First-principles data

Task: estimate the r2SCAN+D3(BJ)-ATM result for rhombohedral LiTaSe3 (R3c, No. 161) (remark: doubtful: the cells may differ in a second way, such as a distortion that only some of them made, so their differences needn't come from the stated change).
Answer: softest optical mode frequency at q = 0 (negative if unstable) 60.26 1/cm and mean electronic dielectric constant ε∞ 15.07